DFT results

r2SCAN run on Rh2Sb (space group Fm-3m) finished: r2SCAN electron-phonon resistivity at 300 K in the lowest-resistivity direction = 5.26 μΩ cm, r2SCAN electrical resistivity anisotropy ratio (max/min) = 1, r2SCAN electron-phonon resistivity at 77 K in the Ziman approximation = 0.93 μΩ cm, temperature coefficient of the phonon-limited resistivity at 300 K in r2SCAN = 0.35 % per K, electron mean free time in the Drude model at 300 K = 27.5 fs, Drude plasma frequency calculated with r2SCAN = 5.82 eV
r2SCAN run on Zr5C3S (space group No. 186) finished: r2SCAN electron-phonon resistivity at 300 K in the lowest-resistivity direction = 27.85 μΩ cm, r2SCAN electrical resistivity anisotropy ratio (max/min) = 6.57, r2SCAN electron-phonon resistivity at 77 K in the Ziman approximation = 4.14 μΩ cm, temperature coefficient of the phonon-limited resistivity at 300 K in r2SCAN = 0.417 % per K, Drude mean free time of electrons at 300 K from the r2SCAN functional = 19.8 fs, Drude plasma frequency calculated with r2SCAN = 2.53 eV
r2SCAN run on ordered TiSb0.5P0.5 (space group No. 194) finished: r2SCAN electron-phonon resistivity at 300 K in the lowest-resistivity direction = 27.10 μΩ cm
r2SCAN run on InMgSc (space group No. 189) finished: r2SCAN electron-phonon resistivity at 300 K in the lowest-resistivity direction = 23.52 μΩ cm, r2SCAN electrical resistivity anisotropy ratio (max/min) = 2.27, r2SCAN electron-phonon resistivity at 77 K in the Ziman approximation = 6.47 μΩ cm, temperature coefficient of the phonon-limited resistivity at 300 K in r2SCAN = 0.357 % per K, Drude mean free time of electrons at 300 K from the r2SCAN functional = 41.9 fs, Drude plasma frequency calculated with r2SCAN = 1.77 eV